DFT results

According to DFT (r2SCAN), tetragonal ZrIrGa5 (No. 123) (+1% isotropic strain within the (001) plane) has a strain normal to the (001) plane of -0.811 %.